r2SCAN shifted to the HSE06 gap predicts that ScAg$_{2}$O$_{4}$ in C2/c has a refractive index at 589 nm (at 64° from c) of 1.16, a refractive index at 589 nm (along b) of 2.41 and a refractive index at 589 nm (at 21° from a) of 3.12.